CrAu₇ [P4/mmm] was studied in GGA-PBEsol (remark: another spin order may be lower), where its total spin moment equals 4.36 μB/formula unit.